Computed values

crystal; space group; method; remark; result
SrMnSi; P4/nmm; r2SCAN+rVV10; other calculations of this phase find no net moment; magnetic moment per formula unit 2.44 μB
Fe2Co3Ni3; Pmmm; optB86b-vdW; another spin order may be lower; magnetic moment per formula unit 11.87 μB
Cd5CuO6; P31m; TASK; another spin order may be lower; total spin moment 1.00 μB/formula unit
FeCo2; C2/m; DFT-PBEsol; -; net magnetic moment per formula unit 5.66 μB
RePt3B; P-3m1; DFT-PBEsol; -; magnetic moment 0.00 μB/formula unit
ZrTe2; Fd-3m; DFT-r2SCAN; -; total spin moment 0.00 μB/formula unit
MnOs6Al5; Cmmm; SCAN+rVV10; another spin order may be lower; net moment 2.14 μB/formula unit
CdCo3O4; P-4m2; PBEsol+SOC; not the ground state; net moment per formula unit 8.86 μB